compound  symmetry  functional  result
cubic vacancy-ordered double perovskite rubidium hexaiodotellurate  -  LDA  unit cell volume 1436 Å³; number of atoms in the cell 36
Nb4O15Rb5V  P1, #1  r²SCAN+rVV10  unit cell volume (25 atoms) 384.5 Å³
LiS8Ti4  F-43m, #216  PBEsol  unit cell volume 961.0 Å³; number of formula units Z 4
LiBaAs  P-6m2  LDA  volume of the conventional unit cell 76.65 Å³; number of formula units Z 1; volume per atom 25.55 Å³
Cu2GeSe4  I-42m, #121  r²SCAN  unit cell volume 316.0 Å³; number of atoms in the cell 14; volume per atom 22.57 Å³
AlGa2N2P  Imm2, #44  MS-PBEl  unit cell volume 166.7 Å³; number of atoms in the cell 12
CdHgTe4Zn2  I-4, #82  SCAN+rVV10  unit cell volume 492.2 Å³; number of formula units Z 2
MoNi2Ru  I-4m2, #119  r²SCAN+rVV10  unit cell volume 99.16 Å³; number of formula units Z 2
CuRhSn  P6_3/mmc, #194  r²SCAN  unit cell volume 90.96 Å³; number of formula units Z 2
ClInO3Sr2  P4/nmm, #129  r²SCAN  volume of the unit cell (14 atoms) 244.2 Å³
EuGa3Ir  Pm-3m, #221  r²SCAN  cell volume V 270.9 Å³; number of formula units Z 3
HgMn3Te4  P1, #1  HSE12s  conventional cell volume (Z = 1) 269.6 Å³